{"compound": "Au5Ni2La4", "space_group": "P2/m, no. 10", "method": "r2SCAN", "plasma frequency ωp [eV]": 3.25, "Fermi-surface rms average of vF [×10⁵ m/s]": 3.68, "interconnect figure of merit ρλ [×10⁻¹⁶ Ω m²]": 18.3, "smallest principal plasma frequency [eV]": 2.95, "largest intraband plasma frequency [eV]": 3.63, "product of bulk resistivity and mean free path (ρ0λ) along the optimal axis [×10⁻¹⁶ Ω m²]": 15.1}
{"compound": "Au3CuLa", "space_group": "Cmcm, no. 63", "method": "r2SCAN", "plasma frequency ωp [eV]": 4.29, "Fermi-surface rms average of vF [×10⁵ m/s]": 6.33, "interconnect figure of merit ρλ [×10⁻¹⁶ Ω m²]": 17.7, "smallest principal plasma frequency [eV]": 4.15, "largest intraband plasma frequency [eV]": 4.52, "product of bulk resistivity and mean free path (ρ0λ) along the optimal axis [×10⁻¹⁶ Ω m²]": 16.9}